Simulation summary

[PET-OMat-S (machine-learned potential)] SbCrF6 in R-3, No. 148 (remark: doubtful: it relaxed to a cell whose proportions differ from the given one's by over 8%): lowest optical phonon frequency at Γ (imaginary shown as negative) = 57.49 cm⁻¹